* SrNiPb3 [I4mm]: r2SCAN unit cell volume 272.8 Å³, number of formula units Z 2
* Nb4GaB [P4/mcc]: PBEsol unit-cell volume 180.6 Å³, number of formula units Z 2
* MnAl2 [P6/mmm]: SevenNet-l3i5 (machine-learned potential) (remark: not the ground state) unit cell volume (Z = 1) 42.94 Å³
* Cu16Cd8Sn7MoTe24Se7F [Cm]: r2SCAN+rVV10 volume of the unit cell (Z = 2) 3615 Å³, volume per atom 28.24 Å³